First-principles data

Ba2Sn (Fm-3m) | DFT (r2SCAN) | electron DOS mass m$_{de}$ 3.6 m₀ | CB effective density of states at room temperature 1.7e+20 per cm³ | energy separation to the next conduction band 0.86 eV | valence-band hole effective mass 1.0 m₀ | density-of-states mass m$_{d}$* for holes 4.5 m₀ | effective density of states in the valence band at room temperature 2.4e+20 per cm³
monoclinic TaAlEuO$_{5}$ (C2/c, #15) | DFT (r2SCAN) | electron DOS mass m$_{de}$ 1.0 m₀ | CB effective density of states at room temperature 2.6e+19 per cm³ | energy of the next same-spin conduction band above the lowest conduction band 0.13 eV | separation between E$_{c}$↑ and E$_{c}$↓ 0.11 eV | density-of-states mass m$_{d}$* for holes 47 m₀ | effective density of states in the valence band at room temperature 8.2e+21 per cm³
YAgMnCl6 (P-31c) | r2SCAN+U+rVV10 | electron DOS mass m$_{de}$ 2.3 m₀ | CB effective density of states at room temperature 8.8e+19 per cm³ | energy of the next same-spin conduction band above the lowest conduction band 0.25 eV | valence-band hole effective mass 2.7 m₀ | density-of-states mass m$_{d}$* for holes 3.3 m₀ | effective density of states in the valence band at room temperature 1.5e+20 per cm³
Rb4KAg3F12 (No. 139) | DFT (r2SCAN) | electron DOS mass m$_{de}$ 2.8 m₀ | CB effective density of states at room temperature 1.2e+20 per cm³ | energy of the next same-spin conduction band above the lowest conduction band 0.11 eV | valence-band hole effective mass 2.1 m₀ | density-of-states mass m$_{d}$* for holes 4.8 m₀ | effective density of states in the valence band at room temperature 2.6e+20 per cm³
TiNb3O6 (R-3) | r2SCAN+U | electron DOS mass m$_{de}$ 7.0 m₀ | CB effective density of states at room temperature 4.7e+20 per cm³ | energy separation to the next conduction band 0.35 eV | valence-band hole effective mass 3.0 m₀ | density-of-states mass m$_{d}$* for holes 4.5 m₀ | effective density of states in the valence band at room temperature 2.4e+20 per cm³
trigonal BiCsGeCl$_{6}$ (P312, #149) | r2SCAN+rVV10 | electron DOS mass m$_{de}$ 1.0 m₀ | CB effective density of states at room temperature 2.5e+19 per cm³ | energy separation to the next conduction band 0.54 eV | valence-band hole effective mass 29 m₀ | density-of-states mass m$_{d}$* for holes 23 m₀ | effective density of states in the valence band at room temperature 2.7e+21 per cm³
CsPa2Br8 (P-1) | r2SCAN+rVV10 | electron DOS mass m$_{de}$ 8.8 m₀ | CB effective density of states at room temperature 6.5e+20 per cm³ | energy of the next same-spin conduction band above the lowest conduction band 0.38 eV | separation between E$_{c}$↑ and E$_{c}$↓ 0.76 eV | valence-band hole effective mass 29 m₀ | density-of-states mass m$_{d}$* for holes 9.6 m₀
rhombohedral NiS$_{2}$O$_{8}$ (R3, #146) | r2SCAN+U | electron DOS mass m$_{de}$ 3.9 m₀ | CB effective density of states at room temperature 2e+20 per cm³ | energy of the next same-spin conduction band above the lowest conduction band 0.13 eV | separation between E$_{c}$↑ and E$_{c}$↓ 4.07 eV | valence-band hole effective mass 27 m₀ | density-of-states mass m$_{d}$* for holes 13 m₀
LiCu3ZrSe4 (P-43m) | DFT (r2SCAN) | electron DOS mass m$_{de}$ 2.0 m₀ | CB effective density of states at room temperature 7.3e+19 per cm³ | energy separation to the next conduction band 0.27 eV | valence-band hole effective mass 1.1 m₀ | density-of-states mass m$_{d}$* for holes 2.7 m₀ | effective density of states in the valence band at room temperature 1.1e+20 per cm³
monoclinic TiRbCsS$_{3}$ (C2/m, #12) | r2SCAN+rVV10 | electron DOS mass m$_{de}$ 7.4 m₀ | CB effective density of states at room temperature 5.1e+20 per cm³ | energy separation to the next conduction band 0.80 eV | valence-band hole effective mass 7.8 m₀ | density-of-states mass m$_{d}$* for holes 9.8 m₀ | effective density of states in the valence band at room temperature 7.6e+20 per cm³
KCu2Mg2V3O12 (C2/c) | DFT (r2SCAN) | electron DOS mass m$_{de}$ 22 m₀ | CB effective density of states at room temperature 2.6e+21 per cm³ | energy of the next same-spin conduction band above the lowest conduction band 0.52 eV | valence-band hole effective mass 7.1 m₀ | density-of-states mass m$_{d}$* for holes 10 m₀ | effective density of states in the valence band at room temperature 8.4e+20 per cm³
K2NpSnO6 (Fm-3m) | DFT (r2SCAN) | electron DOS mass m$_{de}$ 2.2 m₀ | CB effective density of states at room temperature 8.4e+19 per cm³ | energy of the next same-spin conduction band above the lowest conduction band 0.18 eV | density-of-states mass m$_{d}$* for holes 40 m₀ | effective density of states in the valence band at room temperature 6.3e+21 per cm³ | ΔE to next VB (same spin) 0.36 eV